{"compound": "RbYIn2Br6", "space_group": "R3", "method": "HSE", "atomic volume [Å^3/atom]": 41}
{"compound": "Sr3Ir2Ge3", "space_group": "Cmcm", "method": "r²SCAN", "interband contribution to ε2 at 3 eV": 8.0, "interband contribution to ε2 at 5 eV": 6.5}
{"compound": "chalcopyrite-type CuPN2", "system": "absolute temperature 300 K", "method": "r²SCAN", "median free path ℓ of the phonons that carry heat [nm]": 320, "thermal-conductivity-weighted median phonon group velocity [km s⁻¹]": 4.2, "median lifetime of heat-carrying phonons [ps]": 68}
{"compound": "TaCo", "space_group": "Pm-3m", "method": "SOGGA", "remark": "not the ground state", "mean density of states in a window of roughly ±0.2 eV centred on EF [states/eV per atom]": 1.145, "average electron speed at the Fermi level [10⁵ m/s]": 2.546, "spin polarization near the Fermi level [%]": -4.99, "highest spin magnetic moment among all atomic sites [Bohr magnetons]": 1.337, "spin-orbit-induced magnetic anisotropy energy (positive for an easy axis) [meV/atom]": 0.000, "K_MCA (> 0 for an easy axis) [MJ/m³]": 0.000}